Computed values

At the DFT (r2SCAN) level, TaTiN (space group P4/nmm) shows a unit cell volume of 75.84 Å³ and a number of atoms in the cell of 6.
According to DFT-PBEsol, B3 AlP has a unit-cell volume of 163.5 Å³ and a number of atoms in the cell of 8.
According to DFT (r2SCAN), Ir₂TiB₄ (space group Immm) has a unit cell volume of 133.4 Å³ and a number of atoms in the cell of 14.
At the DFT (r2SCAN) level, Al₃SbTe₆ (space group P3̄1c) shows a cell volume V (Z = 2) of 882.8 Å³.